Simulation summary

With DFT (PBEsol), we obtain for FeRuB2 [Imm2] a lowest optical phonon at the zone centre (negative if imaginary) of 227.1 cm⁻¹.
With r²SCAN+rVV10, we obtain for the VMoO5 (201) surface [P4/n] (top layer O, then O (out of VO2), VO (out of VO2) and O) a surface energy of 0.81 J/m².
With r2SCAN meta-GGA, we obtain for ordered Hf0.5Zr0.5O2 [P-4m2] a shear modulus of 63 GPa and a Young's modulus of 171 GPa.
Calculations on Ba5Os3O15Cl [P63cm] with r2SCAN meta-GGA yield an elastic constant (C11) of 92.9 GPa, an elastic constant (C12) of 39.8 GPa, an elastic constant (C13) of 37.6 GPa, an elastic constant (C33) of 86.5 GPa and an elastic constant (C44) of 21.4 GPa.
Calculations on NbNi6Si [P-6m2] with DFT (PBEsol) yield a lowest optical phonon at the zone centre (negative if imaginary) of 100.6 cm⁻¹, a resistivity from phonons at 300 K (in the basal plane) of 33.35 μΩ cm, a resistivity from phonons at 300 K (along c) of 9.831 μΩ cm, an electron-phonon coupling constant λ of 0.128 and an electrons' mean free path at 300 K of 11.06 nm.
With DFT (PBEsol), we obtain for rock-salt PbTe [Fm-3m] (+3.6% uniaxial strain along [111], other dimensions held) a lowest optical phonon at the zone centre (negative if imaginary) of 21.31 cm⁻¹.
With HSEsol, we obtain for Os2Si3 [Pbcn] a formation energy of -0.60 eV per atom. Measurements on it find a formation enthalpy of -49.5 kcal/mol (298 K).
With rev-vdW-DF2, we obtain for Mg2CdN2 [I4/mmm] (remark: doubtful: it includes the strain energy of another functional's geometry) a formation energy of -0.40 eV per atom.
With rMS-RPBEl, we obtain for the (100) surface of Mg2LaZn2 [I4/mmm] (8.6 Å film) a density of states within about 0.2 eV of the Fermi level of 0.777 states/eV per atom.
With HSE06 hybrid DFT, we obtain for Sr2Cu(AsO4)2 [C2/m] a sizes of the largest moments within atomic spheres (Cu) of 0.75 μB.
With r2SCAN meta-GGA, we obtain for Sr2Pt6GaB [R-3m] a states at Fermi level with spin-orbit coupling of 0.37 per eV per atom.
Calculations on Pt3Cu2Ag [P-3m1] with r2SCAN meta-GGA yield a bulk modulus of 203 GPa.